Computed values

- rhombohedral Pt3O8 in No. 148: PBEsol cell volume V (hexagonal axes) 347.6 Å³, number of formula units Z 3
- orthorhombic KAuO2 (potassium aurate(III)) in No. 63: r2SCAN unit cell volume (16 atoms) 304.9 Å³
- tetragonal GaInS2 in No. 140: HISS conventional cell volume 363.2 Å³, number of formula units Z 4
- Al4Se3S in P3m1: MACE-MPA-0+D3(BJ) (machine-learned potential) volume of the conventional unit cell (8 atoms) 189.6 Å³, volume per atom 23.70 Å³
- monoclinic ZrGaAuO4 in No. 15: r2SCAN cell volume V (Z = 12) 1119 Å³
- Y2MnFeO6 in P4/mmm: CHGNet 0.3.0 (machine-learned potential) unit cell volume 116.1 Å³, number of atoms in the cell 10
- monoclinic TbSm2Cs3Se6 in No. 12: r2SCAN+rVV10 unit cell volume (Z = 2) 787.9 Å³
- monoclinic NaB2PO6 in No. 4: r2SCAN volume of the unit cell (40 atoms) 417.6 Å³